Cs2TaSeCl5 in #107 | r2SCAN+rVV10 | nearest neighbours (Ta–Se): 2.34 Å | nearest neighbours (Ta–Cl): 2.41 Å | nearest neighbours (Cs–Se): 3.63 Å